Simulation summary

HSE06 hybrid DFT predicts that rhombohedral BaSr₂V₂O₈ (barium strontium vanadium oxide) [R3m] has a formation energy of -2.98 eV per atom.
r²SCAN+rVV10 gives orthorhombic PdK₂BrCl₃ [Amm2] (at 300 K) a frequency below which heat is carried in 100 nm grains (50%) of 37 cm-1 and a frequency below which heat is carried in 100 nm grains (90%) of 104 cm-1.
r2SCAN meta-GGA predicts that a Mn substitutional on vanadium (Mn_V) in tetragonal V₂CsS₂O [P4/mmm] (1 in 8) has a substitution energy of 0.84 eV.
r2SCAN meta-GGA gives monoclinic Y₆Ni₂N (yttrium nickel nitride) [P2₁/c] a bulk modulus of 66 GPa.